Q: What does r2SCAN+rVV10 give for trigonal In2GaAlP4 [#156]?
A: The cell volume V (8 atoms) is 182.3 Å³ and the volume per atom is 22.78 Å³.

Q: What does optB88-vdW give for monoclinic Ca2La2Pd2CuAg [#8]?
A: The cell volume V (16 atoms) is 398.0 Å³ and the volume per atom is 24.88 Å³.

Q: What does r2SCAN+rVV10 give for monoclinic Mg2Cd2Te3Se [#5]?
A: The unit-cell volume is 514.1 Å³ and the number of atoms in the cell is 16.

Task: estimate the TM result for AuIn2 [I4/mcm].
Answer: unit cell volume 257.9 Å³ and number of atoms in the cell 12

Q: What does DFT (PBE) give for orthorhombic CsRbAu2 [#38]?
A: The volume of the conventional unit cell is 320.6 Å³ and the number of formula units Z is 2.

Task: estimate the PET-OMAD-S+D3(BJ) (machine-learned potential) result for AlBNAs [R3m].
Answer: conventional cell volume (hexagonal axes, Z = 3) 145.1 Å³ and volume per atom 12.09 Å³

Q: What does r2SCAN+rVV10 give for monoclinic RuSF2 [#12]?
A: The cell volume V is 234.9 Å³ and the number of atoms in the cell is 16.

Q: What does PET-OMat-S (machine-learned potential) give for monoclinic Ta2W4C3N3 [#8]?
A: The unit cell volume is 256.6 Å³ and the number of formula units Z is 2.